DFT results

| compound | space group | functional | remark | share of the equilibrium shape on its main form of face [%] |
|---|---|---|---|---|
| Sc₅AsSe₄ | Immm | DFT (r2SCAN) | 100% if the elements aren't told apart | 67 |